First-principles data

Compound & Symmetry & Method & Volume of the conventional unit cell [Å³] & Number of formula units Z \\
\hline
monoclinic Al2InScN4 & #6 & DFT-LDA & 96.94 & 1 \\
K2AcLaSe4 & P2/m & r²SCAN & 268.6 & 1 \\